First-principles data

[DFT-r2SCAN] SrRhF6 [P-1]: magnetization M = 0.12 μB per atom
[r2SCAN+U] HoMn2O4 [P2/m] (remark: 4f moments left out): magnetization M = 0.00 μB per atom
[r2SCAN+rVV10] MgGeAs2 [I-42d]: magnetization M = 0.00 μB per atom
[DFT-r2SCAN] Mn2S3 [R-3c], biaxial ε_∥ = -1.5%, (0001) plane: magnetization M = 0.00 μB per atom
[DFT-HSE06] LaYFe2C4 [P1], superlattice with a 1 + 1 repeat: magnetization M = 0.40 μB per atom
[DFT-r2SCAN] Cr2RuRh9 [P4/mmm]: magnetization M = 0.00 μB per atom
[DFT-r2SCAN] CoMnCr2Se6 [R3]: magnetization M = 1.00 μB per atom
[DFT-PBEsol] MnSnGe [I4mm], ↑↓↑↓ spin order: magnetization M = 0.00 μB per atom
[DFT-r2SCAN] Ti2Cr4Si5 [Ibam]: magnetization M = 0.00 μB per atom
[r2SCAN+rVV10] Na4La3CeS8 [R-3m]: magnetization M = 0.06 μB per atom
[DFT-r2SCAN] ilmenite NiTiO3 [R-3], (11-20) facet, 10.0 Å thin film (remark: not the ground state): magnetization M = 0.40 μB per atom
[rev-vdW-DF2+SOC] L21 ZrCo2Ga: magnetization M = 0.24 μB per atom
[HSE06+D3] Mo2CCl2 [P-3m1]: magnetization M = 0.00 μB per atom
[DFT-r2SCAN] Ca8Zn2In [Imm2]: magnetization M = 0.09 μB per atom
[DFT-r2SCAN] ordered Sr2CuW0.5Mo0.5O6 [P4/m]: magnetization M = 0.00 μB per atom
[r2SCAN+U] SrCoRuO5 [C2/c]: magnetization M = 0.12 μB per atom